At the r2SCAN+rVV10 shifted to the HSE06 gap level, tetragonal KLi2PSe4 (I-42m) shows a theoretical absorption threshold measured from the band-gap energy of 1.01 eV, a direct absorption onset at α = 10 μm⁻¹ of 4.08 eV, an absorption coefficient at 589 nm from direct transitions of 0.00 per μm and an ideal solar cell efficiency for a 0.5 μm thick absorber with direct absorption only of 3.3 %. At the PET-OMat-S (machine-learned potential) level, cubic Mo-Pt-Pd-Cu compound MoPtPdCu (F-43m) (remark: doubtful: the cell is unstable against strain in DFT) shows a C11 of 150.6 GPa, a C12 of 227.2 GPa and a C44 of 80.05 GPa. At the r2SCAN + SOC level, FeCo2Pt (I4/mmm) shows a cobalt orbital moment m_orb for S ∥ c of 0.076 μB. At the r2SCAN meta-GGA level, trigonal sodium calcium lanthanum bromide NaCaLaBr6 (P3) shows a lowest Γ-point phonon frequency excluding acoustic modes (imaginary reported as negative) of 50.04 cm^-1, an average ε∞ of 3.817, a directionally averaged long-wavelength refractive index of 1.954 and a birefringence Δn (ne − no) of 0.040. According to r2SCAN meta-GGA, Nb2MoO8 (P1) has a first-neighbor distance r(Mo–O) of 1.72 Å and a first-neighbor distance r(Nb–O) of 1.78 Å. According to r2SCAN meta-GGA, tetragonal V-Pd-Zn compound VPd6Zn (P4/mmm) has a magnetic moment of 0.00 μ_B/atom. According to r2SCAN+rVV10, monoclinic rubidium lanthanum titanium sulfide Rb2La2TiS6 (C2/m) has a volume of 29.5 Å³/atom. At the r2SCAN meta-GGA level, orthorhombic Hf-Cu-Au compound HfCu5Au6 (Immm) shows a first-neighbor distance r(Cu–Au) of 2.65 Å and a first-neighbor distance r(Hf–Au) of 2.79 Å. At the HSE06 hybrid DFT level, orthorhombic W-Rh compound WRh (Pmma) shows a lowest Γ-point phonon frequency excluding acoustic modes (imaginary reported as negative) of 61.09 cm^-1. According to r2SCAN meta-GGA, orthorhombic YSc2PtGa3Ge2 (Amm2) has a principal component of the electric field gradient at the germanium site of -10.8 ×10²¹ V/m², a (Vxx − Vyy)/Vzz at the Ge site of 0.06, a magnitude of the Ge quadrupole coupling constant of 51.2 MHz and a highest nuclear quadrupole resonance frequency of germanium of 8.53 MHz. According to r2SCAN + SOC, monoclinic yttrium iron gallium carbide Y2Fe2Ga2C (C2/m) has a magnetocrystalline anisotropy (MCA) of 0.27 meV per magnetic atom. At the r2SCAN meta-GGA level, tetragonal Sc-Ta-Rh compound Sc4TaRh5 (P4/mmm) shows a K0 of 149 GPa. At the r2SCAN meta-GGA level, the (0001) surface plane of trigonal iron germanide Fe2Ge (P-3m1) shows a surface energy γ of 1.00 J/m^2. According to HSE06+D3(BJ), trigonal ZrPt2SSe5 (P3m1) has a volume of 20.2 Å³/atom. According to r2SCAN meta-GGA, CaCuAuP (P4/nmm) has a ΔHf of -0.70 eV per atom. According to r2SCAN meta-GGA, the (010) surface plane of orthorhombic strontium iridium oxide SrIrO4 (Pbcm) (a half-occupied layer of O termination above Sr) has a directionally averaged tensile surface stress of 0.4 N/m. According to r2SCAN meta-GGA, La2Au4Zn5 (Fmmm) has a CIELAB lightness of 79, a CIELAB a* of -1, a CIELAB b* (+ yellow, − blue) of 4 and a C*ab of 4. At the HSE06 + SOC level, hole-type charge carriers in monoclinic strontium copper indium sulfide SrCuInS3 (P21/m) shows a Seebeck coefficient at room temperature and a carrier concentration of 1e+18 cm⁻³ of 640 μV K⁻¹, a Seebeck coefficient at room temperature and a carrier concentration of 1e+19 cm⁻³ of 442 μV K⁻¹, a Seebeck coefficient at room temperature and a carrier concentration of 1e+20 cm⁻³ of 242 μV K⁻¹ and a Seebeck coefficient at room temperature and a carrier concentration of 1e+21 cm⁻³ of 33 μV K⁻¹. At the r2SCAN+U shifted to the HSE06 gap level, monoclinic strontium chromium niobium oxide Sr2CrNbO6 (C2/m) shows a refractive index at 589 nm for light polarized almost perpendicular to the bc plane of 2.22, a n (λ = 589 nm, E at 27° to b) of 2.22 and a refractive index (589 nm, 26° from c) of 2.24. At the r2SCAN meta-GGA level, tetragonal Re-Al compound Re2Al (I4/mmm) shows an unscreened free-electron (Drude) plasma energy of 4.85 eV, a minimum principal-axis bare plasma energy ħω_p,min of 4.36 eV, a solar-weighted absorptance of an optically thick sample of 51 %, a luminous transmittance T_lum for a 10 nm thin film of 21 %, a hyperbolic spectral bandwidth Δ(ħω) of 0.00 eV and an average interband contribution to Im(ε) in the 800–2500 nm range of 9.0. According to r2SCAN + SOC, tetragonal CuHg2BSe4 (I-4) (remark: The undoped crystal's own electrons and holes change the coefficient by 10 μV/K or more up to 10¹⁹ per cm³ at 300 K, up to 10²⁰ at 600 K and up to 10²⁰ at 900 K, and the second set's often at heavier doping and lower temperature too. Those values, of which some even have their sign reversed, hang on the gap, and on giving electrons and holes the same relaxation time. r2SCAN usually makes a gap too narrow) has an intrinsic σ/τ along the a axis at room temperature of 0.45 ×10¹⁸ per Ω m s, an intrinsic σ/τ along the a axis at 600 K of 1.4 ×10¹⁸ per Ω m s, an intrinsic σ/τ along the a axis at 900 K of 3.1 ×10¹⁸ per Ω m s, a c-axis electrical conductivity per relaxation time σ/τ of the undoped material at room temperature of 0.25 ×10¹⁸ per Ω m s, a c-axis electrical conductivity per relaxation time σ/τ of the undoped material at 600 K of 0.89 ×10¹⁸ per Ω m s and a c-axis electrical conductivity per relaxation time σ/τ of the undoped material at 900 K of 1.8 ×10¹⁸ per Ω m s. According to r2SCAN+rVV10, orthorhombic holmium(III) telluride (Fddd) (remark: 4f levels left out) has an energy above the ground-state hull of 0.0 meV per atom, a ρ of 7.00 g/cc and a spin-orbit-corrected formation energy per atom of -1.646 eV per atom. At the HSE06 hybrid DFT level, rhombohedral Na4Y3AsS8 (R-3m) shows a theoretical energy gap of 2.73 eV. According to r2SCAN meta-GGA, tetragonal lanthanum chromium palladium arsenide La2CrPd3As4 (P-4m2) has a worst-axis resistivity scaling figure of merit ρ0 × λ of 58.4 ×10⁻¹⁶ Ω m² and a current spin polarization of 11 %. According to r2SCAN+U shifted to the HSE06 gap, monoclinic ZnNiAs2O7 (P21/c) has a refractive index (589 nm, 46° from c) of 1.82, an index of refraction at 589 nm along a principal axis tilted 22° from a of 1.86 and a refractive index for 589 nm light polarised parallel to the b-axis of 1.88. According to r2SCAN meta-GGA, tetragonal K-Au-Ga compound KAu4Ga6 (I4/mmm) has a ρ of 9.19 g/cc, an E_compound − E_competing phases of 28 meV per atom, a cohesion energy of 3.13 eV per atom and a N(EF) of 0.39 per eV per atom. At the r2SCAN with HSE06 band edges level, a rubidium-site vacancy (VRb) in tetragonal rubidium sodium holmium fluoride Rb2NaHoF6 (I4/m) (at the allowed chemical potentials that minimize its formation energy) (remark: further charges may be stable) shows a formation energy E_f of the defect with charge 0 for a Fermi level at the top of the valence band of 1.15 eV and a formation energy E_f of the defect with charge -1 for a Fermi level at the top of the valence band of 3.65 eV. At the r2SCAN meta-GGA level, monoclinic Mn-Pt-Cu compound Mn2Pt4Cu3 (C2/m) shows a number of 3d electrons per manganese atom in filled states of 5.5, an occupied Mn 3d band centre relative to EF of -3.04 eV, a number of 5d electrons per platinum atom in filled states of 9.1, an occupied Pt 5d band centre relative to EF of -3.41 eV, a number of 3d electrons per copper atom in filled states of 9.8 and an occupied Cu 3d band centre relative to EF of -2.63 eV. At the r2SCAN meta-GGA level, α-NbPd3 shows a K0 of 217 GPa. At the r2SCAN+rVV10 level, the (102) surface plane of chalcopyrite CaGeN2 shows a surface energy γ of 1.80 J/m^2. According to r2SCAN meta-GGA, tetragonal rubidium actinium niobium oxide RbAcNb2O7 (P4/mmm) has an electron density-of-states effective mass of 1.6 m₀, a NC (300 K) of 5.1e+19 cm⁻³, a gap to the next-higher conduction band of 0.02 eV, a hole effective mass mh* of 2.2 m₀, a hole density-of-states effective mass of 5.2 m₀ and a 300 K effective density of valence-band states NV of 3e+20 cm⁻³. At the r2SCAN meta-GGA level, cubic Ba-Rh-Ga compound Ba3Rh4Ga4 (I-43m) shows a K0 of 81 GPa.